Crystal  Space group  Method  Principal component of the electric field gradient at the yttrium site [×10²¹ V/m²]  Electric field gradient asymmetry η at the yttrium nucleus  Principal component of the electric field gradient at the gallium site [×10²¹ V/m²]  Electric field gradient asymmetry η at the gallium nucleus  Magnitude of the Ga quadrupole coupling constant [MHz]  Highest Ga NQR frequency [MHz]
YPtZn₂Ga intermetallic  Imm2, No. 44  DFT-r2SCAN  8.44  0.06  -3.81  0.05  15.7  7.88